Simulation summary

r²SCAN gives orthorhombic Ni1 P1 [#36] a real permittivity ε′ at 633 nm of 0.57 and an imaginary part of the dielectric function at 633 nm of 21.